DFT results

When LaMgGa3 [I-4m2] is calculated with r²SCAN, the optical reflectivity R at 450 nm is 59 %, the optical reflectivity R at 550 nm is 57 %, the optical reflectivity R at 633 nm is 56 % and the optical reflectivity R at 650 nm is 56 %.